First-principles data

Calculations on FeBAs2O6 (C2/c, no. 15) with HSE06 yield a computed single-layer band gap of 3.38 eV.

Calculations on barium hexaferrite (P6_3/mmc, no. 194) with r2SCAN+U yield a basal-plane hole effective mass of 2.0 m_0.

Calculations on wurtzite silicon carbide with r2SCAN yield a silicon electric field gradient (V_zz) of 0.34 ×10²¹ V/m², a Si-site field-gradient asymmetry parameter of 0.00, a carbon electric field gradient (V_zz) of 0.20 ×10²¹ V/m² and a C-site field-gradient asymmetry parameter of 0.00.

Calculations on Al2CuSc3 (P4/mmm, no. 123) with r2SCAN-L yield a mean atomic volume of 18.4 Å³/atom.

With HSE12s, we obtain for PbTlRh2Ca (I4mm, no. 107) (at 5 GPa) a mean atomic volume of 21.6 Å³/atom.

With HSE06, we obtain for antisite gallium on the phosphorus sublattice in wurtzite gallium phosphide an ε(+/0) − E_v of 0.32 eV, an E_c − ε(+/0) of 1.85 eV, an ε(0/-) − E_v of 0.75 eV, an E_c − ε(0/-) of 1.42 eV, an ε(-/2-) − E_v of 1.23 eV and an E_c − ε(-/2-) of 0.94 eV.

Calculations on AgS2 (Pa-3) with r2SCAN yield an enthalpy of formation of -0.08 eV/atom.

Calculations on MgGe2S2Se (Immm, no. 71) with SevenNet-l3i5 (machine-learned potential) yield a frequency of the lowest Γ-point optical mode (negative values denote imaginary frequencies) of -155.7 cm-1.

With r2SCAN, we obtain for Sr2Pt3InGe4 (P-4m2) a plasma energy of 4.80 eV, a root mean square (RMS) electron velocity on the Fermi surface of 7.15 ×10⁵ m/s, a ρλ of 15.7 ×10⁻¹⁶ Ω m², a lowest plasma frequency ω_p of 3.77 eV, a maximum plasma frequency of 5.23 eV and a ρλ product along the best axis of 13.3 ×10⁻¹⁶ Ω m².

Calculations on V2Ni3S8 (Pbam, no. 55) with r2SCAN shifted to the HSE06 gap yield a long-wavelength index of refraction of 4.01, a high-frequency dielectric constant of 16.0, a refractive index at 589 nm of 3.88, a long-wavelength Δn of 0.299, a birefringence value (Δn) at λ = 589 nm of 1.358 and an absorption threshold for vertical transitions at α = 1 μm⁻¹ of 0.98 eV.

Calculations on ordered Sc0.5In0.5N (Cmmm, no. 65) (1 + 1 superlattice) with r2SCAN yield an effective mass of electrons of 0.32 m_0.

With r2SCAN, we obtain for K3H5P4O14 (C2/c, no. 15) a bulk modulus K of 24 GPa.

Calculations on Ge2SnS3 (Pmmn, no. 59) with PET-OMAD-S (machine-learned potential) yield an enthalpy of formation of -0.33 eV/atom.

With PBEsol, we obtain for a bismuth atom occupying a titanium lattice site (6-fold site) in ZnTi4N3 (P6_3/mmc, no. 194) (12.5% Bi) an electronic DOS in a window of about ±0.4 eV centered on the Fermi energy of 0.450 states/eV per atom.

Calculations on Ir2Ni8Mo (P-1, no. 2) with r2SCAN yield an absolute value of the spin moment μ_S at the Ir site (SOC included) of 0.34 Bohr magnetons and a total spin magnetic moment with spin-orbit coupling of 4.29 μB per formula unit.

With r2SCANh, we obtain for TaBeNF4 (P4/nmm, no. 129) a high-frequency dielectric constant of 2.99, a frequency of the softest optical mode at the Brillouin-zone center of 45 cm-1 and a highest Γ-point phonon frequency including LO–TO splitting of 1052 cm-1.

Calculations on AlNi6Si (P4/mmm, no. 123) with r2SCAN yield an unscreened intraband plasma energy of 2.91 eV, a minimum unscreened ħω_p over polarizations of 2.83 eV, a lowest bulk plasmon energy of 20.01 eV, a −Re(ε)/Im(ε) at a wavelength of 633 nm of 0.46, a percentage of solar radiation absorbed by an opaque slab of 33 % and a visible light transmittance of a 10 nm film of 18 %.

Calculations on the (100) surface of CoPdP (P4/nmm) (3.6 Å film) with HSE06 yield a computed band gap of 0.00 eV.

With r2SCAN, we obtain for LaZrNbN3 (P21/m) a volume-specific absorption cross-section σ_abs/V of a small sphere in H₂O (400–700 nm) of 13 μm²/μm³ and a volume-specific absorption cross-section σ_abs/V of a small sphere in H₂O (700–1350 nm) of 7.9 μm²/μm³.

With r2SCAN, we obtain for AgPdY2 (P4/mmm, no. 123) an yttrium electric field gradient (V_zz) of 0.06 ×10²¹ V/m², an Y-site field-gradient asymmetry parameter of 0.00, a palladium electric field gradient (V_zz) of -0.74 ×10²¹ V/m², a Pd-site field-gradient asymmetry parameter of 0.00, a modulus of the palladium nuclear quadrupole coupling e²Qq/h of 11.9 MHz and a Pd NQR frequency ν_NQR (highest line) of 3.56 MHz.

With r2SCAN+rVV10, we obtain for C20H24F6N6O2Si (P-1) a hole effective mass at 15° from the normal to the ac plane of 2.2 m_0 and a hole effective mass along a direction 13° from [1−11] of 8.3 m_0.

With HSE06, we obtain for Ni2HfSi2 (I4/mmm, no. 139) (on the lattice of TiNi2Si2) a frequency of the lowest Γ-point optical mode (negative values denote imaginary frequencies) of 154.2 cm-1.

With r2SCAN+rVV10, we obtain for MnSbS2Br (C2/m, no. 12) a distance to the convex hull of 0.0 meV per atom, a crystal binding energy relative to isolated atoms of 3.56 eV/atom, a mass density of 4.67 g cm⁻³ and a formation energy E_f calculated with spin–orbit coupling (SOC) of -0.773 eV/atom.

With r2SCAN+rVV10, we obtain for zinc acetate dihydrate (C2/c, no. 15) a b-axis electron effective mass of 2.5 m_0, a m_e* at 9° from [10−1] of 9.0 m_0 and a [101]-direction electron mass of 13 m_0.